Compound, Space group, System, Theory, Remark, Result
BaGaAlO4, C2, -, r²SCAN, -, mean phonon frequency (Ba) 91 cm-1; mean phonon frequency (Ga) 258 cm-1; mean phonon frequency (Al) 488 cm-1; mean phonon frequency (O) 441 cm-1
Sc3TiIn4, I4/mmm, on the lattice of LuSc3In4, HSE06, -, density of states within about 0.2 eV of the Fermi level 0.330 states/eV per atom; spin polarisation near the Fermi level 47.52 %; largest spin moment on one atom 1.619 μB
NaLiAgSb, F-43m, -, PET-MAD-S 1.6 (machine-learned potential), -, lowest optical phonon at the zone centre (negative if imaginary) 88.71 cm⁻¹
cubic Laves phase YbNi2, -, -, r²SCAN, -, field gradient Vzz (Yb) 0.00 ×10²¹ V/m²; field gradient Vzz (Ni) -2.39 ×10²¹ V/m²; field gradient's asymmetry (Ni) 0.00; quadrupole coupling size (Ni) 9.36 MHz; highest NQR line (Ni) 4.68 MHz
Rh4IrGa5, P4/mmm, -, r²SCAN, -, nearest neighbours (Rh–Ga) 2.59 Å; nearest neighbours (Ir–Ga) 2.62 Å
Zr4BiSbP2, P-6m2, -, r²SCAN, -, shear modulus 69.8 GPa; Young's modulus 175 GPa; Poisson ratio 0.25; density 7.26 g/cm³; hydrostatic bulk modulus 116 GPa; universal anisotropy index 0.64
RbPaF6, Cmme, at 5 GPa, rVV10, doubtful, electron effective mass 6.99 electron masses
Ba3P2Se8, P21/c, "strontium-on-barium substitution, site 4e at 0.42 0.52 0.33", r2SCAN+rVV10 with HSE06 band edges, -, unpaired electrons (charge +1) 1; unpaired electrons (charge 0) 0.00
CsLiHgS2, Cmme, "La on Hg's site, in the growth that favours it most", r2SCAN+rVV10 with HSE06 band edges, -, formation energy with Fermi level at valence band top (charge +1) 0.48 eV; formation energy with Fermi level at valence band top (charge 0) 3.05 eV; formation energy with Fermi level at valence band top (charge -1) 5.04 eV
Y2CrNiSi4, Pmmn, -, r²SCAN, -, largest atomic moment 2.85 μB; magnetisation 0.00 T; size of the spin polarisation at Fermi level 0.00 %; lead of parallel spins over the best other order -245 meV per magnetic atom
Cu2Cd0.25Mn0.75SiSe4, Pmn21, random-alloy phase, r²SCAN, -, mean nearest neighbour distances (Cd–Se) 2.65 Å; mean nearest neighbour distances (Mn–Se) 2.55 Å
elemental rubidium, I4/mmm, -, r²SCAN, -, daylight through a 10 nm film 94 %; width of hyperbolic range 0.00 eV; mean interband ε2 from 800 to 2500 nm 0.15